Simulation summary

Compound  Space group  Functional  Result
Zr4InBi2  I-42d  DFT (r2SCAN)  hull distance 80 meV per atom; cohesive energy 4.63 eV atom⁻¹; electronic density of states at the Fermi level N(EF) 0.79 per eV per atom; bare Sommerfeld coefficient 13.09 mJ/(mol K²); density 8.84 g/cc; formation energy per atom including spin-orbit coupling -0.362 eV atom⁻¹
BaSrCuSi3  Fmmm, no. 69  DFT (r2SCAN)  hull distance 18 meV per atom; cohesive energy 4.13 eV atom⁻¹; electronic density of states at the Fermi level N(EF) 0.15 per eV per atom; bare Sommerfeld coefficient 2.10 mJ/(mol K²); density 4.30 g/cc
Sc8GeAs3Te4  R-3m, no. 166  DFT (r2SCAN)  hull distance 24 meV per atom; cohesive energy 4.80 eV atom⁻¹; electronic density of states at the Fermi level N(EF) 0.42 per eV per atom; bare Sommerfeld coefficient 15.8 mJ/(mol K²); density 5.26 g/cc; formation energy per atom including spin-orbit coupling -1.433 eV atom⁻¹
LaHfIr2Zn  I-4m2, no. 119  DFT (r2SCAN)  hull distance 68 meV per atom; cohesive energy 5.96 eV atom⁻¹; electronic density of states at the Fermi level N(EF) 0.49 per eV per atom; bare Sommerfeld coefficient 5.80 mJ/(mol K²); density 12.53 g/cc; formation energy per atom including spin-orbit coupling -0.750 eV atom⁻¹
Sr2AmRuO6  P21/c, no. 14  DFT (r2SCAN)  hull distance 8 meV per atom; cohesive energy 5.49 eV atom⁻¹; electronic density of states at the Fermi level N(EF) 0.09 per eV per atom; bare Sommerfeld coefficient 2.2 mJ/(mol K²); density 7.36 g/cc; formation energy per atom including spin-orbit coupling -2.607 eV atom⁻¹
RhPd3Pt8  P1, no. 1  DFT (r2SCAN)  hull distance 13 meV per atom; cohesive energy 5.29 eV atom⁻¹; electronic density of states at the Fermi level N(EF) 1.34 per eV per atom; bare Sommerfeld coefficient 38.0 mJ/(mol K²); density 18.17 g/cc; formation energy per atom including spin-orbit coupling -0.025 eV atom⁻¹
Y5InGa2  I4/mcm, no. 140  DFT (r2SCAN)  hull distance 0.0 meV per atom; cohesive energy 4.20 eV atom⁻¹; electronic density of states at the Fermi level N(EF) 0.59 per eV per atom; bare Sommerfeld coefficient 11.20 mJ/(mol K²); density 5.37 g/cc
Y3Mg  Immm, no. 71  DFT (r2SCAN)  hull distance 34 meV per atom; cohesive energy 3.54 eV atom⁻¹; electronic density of states at the Fermi level N(EF) 1.01 per eV per atom; bare Sommerfeld coefficient 9.52 mJ/(mol K²); density 3.96 g/cc
Ca2PtZn  P4/mmm, no. 123  DFT (r2SCAN)  hull distance 117 meV per atom; cohesive energy 3.42 eV atom⁻¹; electronic density of states at the Fermi level N(EF) 0.50 per eV per atom; bare Sommerfeld coefficient 4.68 mJ/(mol K²); density 6.30 g/cc; formation energy per atom including spin-orbit coupling -0.562 eV atom⁻¹
ordered SrSn0.5Ge0.5  Amm2, no. 38  DFT (r2SCAN)  hull distance 17 meV per atom; cohesive energy 3.42 eV atom⁻¹; electronic density of states at the Fermi level N(EF) 0.32 per eV per atom; bare Sommerfeld coefficient 1.48 mJ/(mol K²); density 4.77 g/cc; formation energy per atom including spin-orbit coupling -0.742 eV atom⁻¹
L10 MnPd  P4/mmm, no. 123  DFT (r2SCAN)  hull distance 0.0 meV per atom; cohesive energy 4.21 eV atom⁻¹; electronic density of states at the Fermi level N(EF) 0.11 per eV per atom; bare Sommerfeld coefficient 0.54 mJ/(mol K²); density 9.12 g/cc
La4Pt5Au2  P2/m, no. 10  DFT (r2SCAN)  hull distance 14 meV per atom; cohesive energy 5.74 eV atom⁻¹; electronic density of states at the Fermi level N(EF) 0.42 per eV per atom; bare Sommerfeld coefficient 10.8 mJ/(mol K²); density 12.42 g/cc; formation energy per atom including spin-orbit coupling -1.074 eV atom⁻¹
ScPtAl2  Cmcm, no. 63  DFT (r2SCAN)  hull distance 0.0 meV per atom; cohesive energy 5.27 eV atom⁻¹; electronic density of states at the Fermi level N(EF) 0.37 per eV per atom; bare Sommerfeld coefficient 3.48 mJ/(mol K²); density 7.06 g/cc; formation energy per atom including spin-orbit coupling -1.043 eV atom⁻¹
La4Sn2As  I-42d, no. 122  DFT (r2SCAN)  hull distance 44 meV per atom; cohesive energy 4.70 eV atom⁻¹; electronic density of states at the Fermi level N(EF) 0.76 per eV per atom; bare Sommerfeld coefficient 12.60 mJ/(mol K²); density 6.40 g/cc; formation energy per atom including spin-orbit coupling -1.112 eV atom⁻¹
CaZn2Ga  Amm2, no. 38  DFT (r2SCAN)  hull distance 44 meV per atom; cohesive energy 2.33 eV atom⁻¹; electronic density of states at the Fermi level N(EF) 0.32 per eV per atom; bare Sommerfeld coefficient 2.96 mJ/(mol K²); density 5.29 g/cc
La2Ni4CuSb3  P-4m2, no. 115  DFT (r2SCAN)  hull distance 17 meV per atom; cohesive energy 4.46 eV atom⁻¹; electronic density of states at the Fermi level N(EF) 0.46 per eV per atom; bare Sommerfeld coefficient 10.8 mJ/(mol K²); density 8.17 g/cc; formation energy per atom including spin-orbit coupling -0.659 eV atom⁻¹
CaScHfIr2  I-4m2, no. 119  DFT (r2SCAN)  hull distance 58 meV per atom; cohesive energy 6.16 eV atom⁻¹; electronic density of states at the Fermi level N(EF) 0.44 per eV per atom; bare Sommerfeld coefficient 5.20 mJ/(mol K²); density 9.92 g/cc; formation energy per atom including spin-orbit coupling -0.800 eV atom⁻¹
Nb3Ni3C  Fd-3m, no. 227  DFT (r2SCAN)  hull distance 87 meV per atom; cohesive energy 6.17 eV atom⁻¹; electronic density of states at the Fermi level N(EF) 0.90 per eV per atom; bare Sommerfeld coefficient 14.77 mJ/(mol K²); density 8.56 g/cc
Rh4PdIn5  P4/mmm, no. 123  DFT (r2SCAN)  hull distance 2 meV per atom; cohesive energy 4.31 eV atom⁻¹; electronic density of states at the Fermi level N(EF) 0.38 per eV per atom; bare Sommerfeld coefficient 8.8 mJ/(mol K²); density 10.9 g/cc
V4Mo3Ir  P4/mmm, no. 123  DFT (r2SCAN)  hull distance 18 meV per atom; cohesive energy 5.65 eV atom⁻¹; electronic density of states at the Fermi level N(EF) 0.56 per eV per atom; bare Sommerfeld coefficient 10.56 mJ/(mol K²); density 10.07 g/cc; formation energy per atom including spin-orbit coupling -0.319 eV atom⁻¹
Nd2MgGe2  P4/mbm, no. 127  DFT (r2SCAN)  hull distance 0.0 meV per atom; electronic density of states at the Fermi level N(EF) 0.33 per eV per atom; bare Sommerfeld coefficient 3.95 mJ/(mol K²); density 6.22 g/cc
Zr2CoP2  P63/mmc, no. 194  DFT (r2SCAN)  hull distance 24 meV per atom; cohesive energy 5.86 eV atom⁻¹; electronic density of states at the Fermi level N(EF) 0.25 per eV per atom; bare Sommerfeld coefficient 2.95 mJ/(mol K²); density 6.30 g/cc
Cu5Si2  Cmcm  DFT (r2SCAN)  hull distance 117 meV per atom; cohesive energy 4.07 eV atom⁻¹; electronic density of states at the Fermi level N(EF) 0.33 per eV per atom; bare Sommerfeld coefficient 5.39 mJ/(mol K²); density 7.10 g/cc
RbCu2NiCl8  P-3, no. 147  r2SCAN+U+rVV10  hull distance 132 meV per atom; electronic density of states at the Fermi level N(EF) 0.48 per eV per atom; bare Sommerfeld coefficient 13.6 mJ/(mol K²); density 3.37 g/cc
Mg2MnB6  Pbam  DFT (r2SCAN)  hull distance 0.0 meV per atom; cohesive energy 5.13 eV atom⁻¹; electronic density of states at the Fermi level N(EF) 0.09 per eV per atom; bare Sommerfeld coefficient 1.98 mJ/(mol K²); density 3.47 g/cc
VMo2B2  P4/mbm, no. 127  DFT (r2SCAN)  hull distance 0.0 meV per atom; cohesive energy 6.28 eV atom⁻¹; electronic density of states at the Fermi level N(EF) 0.49 per eV per atom; bare Sommerfeld coefficient 5.75 mJ/(mol K²); density 8.14 g/cc
V4C2SbS  P-6m2  DFT (r2SCAN)  hull distance 126 meV per atom; cohesive energy 5.54 eV atom⁻¹; electronic density of states at the Fermi level N(EF) 0.61 per eV per atom; bare Sommerfeld coefficient 11.44 mJ/(mol K²); density 6.37 g/cc; formation energy per atom including spin-orbit coupling -0.610 eV atom⁻¹
BaCaZn  I4mm, no. 107  DFT (r2SCAN)  hull distance 31 meV per atom; cohesive energy 2.00 eV atom⁻¹; electronic density of states at the Fermi level N(EF) 0.70 per eV per atom; bare Sommerfeld coefficient 4.92 mJ/(mol K²); density 3.68 g/cc
Sr2GaGe3  Cm  DFT (r2SCAN)  hull distance 23 meV per atom; cohesive energy 3.59 eV atom⁻¹; electronic density of states at the Fermi level N(EF) 0.33 per eV per atom; bare Sommerfeld coefficient 4.62 mJ/(mol K²); density 5.07 g/cc
Zr3CuZn3  Imm2, no. 44  DFT (r2SCAN)  hull distance 65 meV per atom; cohesive energy 3.87 eV atom⁻¹; electronic density of states at the Fermi level N(EF) 0.62 per eV per atom; bare Sommerfeld coefficient 10.29 mJ/(mol K²); density 7.14 g/cc
Na2Mn2PaTe6  C2/m  r2SCAN+rVV10  hull distance 36 meV per atom; cohesive energy 3.65 eV atom⁻¹; electronic density of states at the Fermi level N(EF) 0.20 per eV per atom; bare Sommerfeld coefficient 5.2 mJ/(mol K²); density 5.72 g/cc; formation energy per atom including spin-orbit coupling -0.828 eV atom⁻¹
CoNi4Al5  P4/mmm, no. 123  DFT (r2SCAN)  hull distance 5 meV per atom; cohesive energy 4.78 eV atom⁻¹; electronic density of states at the Fermi level N(EF) 0.38 per eV per atom; bare Sommerfeld coefficient 9.0 mJ/(mol K²); density 6.10 g/cc